DFT results

crystal & space group & system & method & remark & result \\
\hline
Ac$_2$CaSi$_2$ & P4/mbm & - & DFT (r2SCAN) & - & absorption of a small sphere in water (400 to 700 nm) 14 μm²/μm³; absorption of a small sphere in water (700 to 1350 nm) 3.5 μm²/μm³ \\
HgZnSe2 & Pna21 & - & r2SCAN + SOC & The undoped crystal's own electrons and holes change the coefficient by 10 μV/K or more up to 10¹⁸ per cm³ at 600 K and up to 10¹⁹ at 900 K, and the second set's often at heavier doping and lower temperature too. Those values, of which some even have their sign reversed, hang on the gap, and on giving electrons and holes the same relaxation time. r2SCAN usually makes a gap too narrow. HSE06 gives these bands a gap of 0.97 eV & undoped Seebeck coefficient with scattering by density of states (300 K) -743 μV/K; undoped Seebeck coefficient with scattering by density of states (600 K) -353 μV/K; undoped Seebeck coefficient with scattering by density of states (900 K) -226 μV/K \\
ZrAu$_3$Te$_4$ & P$\bar{4}$3m & - & r2SCAN+rVV10 & - & shear modulus 16.4 GPa; Young's modulus 42.1 GPa; Poisson ratio 0.29; density 8.44 g/cm³; hydrostatic bulk modulus 32.7 GPa; universal anisotropy index 0.00 \\
C$_{15}$H$_{16}$F$_3$NO$_4$ & P$\bar{1}$ & - & r2SCAN+rVV10 & - & electrons per atom (filled shells, N 2p) 3.4; band centre from the valence band top (filled shells, N 2p) -6.30 eV; electrons per atom (filled shells, F 2p) 5.1; band centre from the valence band top (filled shells, F 2p) -6.50 eV \\
Al$_3$InN$_4$ & Cm & holes & r2SCAN + SOC & - & highest power factor over relaxation time (300 K) 12 ×10¹⁰ W/(m K² s); highest power factor over relaxation time (600 K) 24 ×10¹⁰ W/(m K² s); highest power factor over relaxation time (900 K) 39 ×10¹⁰ W/(m K² s) \\
(001) AgAu surface & Imma & 16.2 Å film & DFT-PBEsol & - & surface energy 1.17 J/m2 \\
InRb$_5$S$_4$ & P2$_1$/m & - & r2SCAN+rVV10 & - & formation energy -1.24 eV/atom \\
Rb$_{2}$NaUCl$_{8}$ & #10 & - & r2SCAN+U shifted to the HSE06 gap & - & refractive index at long wavelengths 1.62; electronic permittivity 2.62; refractive index at 589 nm 1.68; birefringence at long wavelengths 0.026; birefringence at 589 nm 0.043; onset of direct absorption at 1 per μm 2.37 eV \\
Na9LuSi4S12 & C2 & - & DFT (r2SCAN) & - & energy above hull 0.0 meV/atom; cohesive energy 3.96 eV/atom; density 2.65 g/cm³ \\
Au$_4$Ag$_4$Pd & I4/mmm & - & DFT (r2SCAN) & - & resistivity times mean free path along worst axis 17.6 ×10⁻¹⁶ Ω m² \\
Nb2PdSe2S4 & C2/m & - & r2SCAN+rVV10 & - & resistivity times mean free path along worst axis 759 ×10⁻¹⁶ Ω m² \\
Y4Ru3Pt & P4/mmm & - & DFT (r2SCAN) & - & mean Bader basin volume (Y) 14.3 Å³; mean Bader basin volume (Ru) 24.9 Å³; mean Bader basin volume (Pt) 27.1 Å³ \\